SnV2Br6 (space group C2/m) by r2SCAN+U+rVV10 => calculated bandgap energy 2.43 eV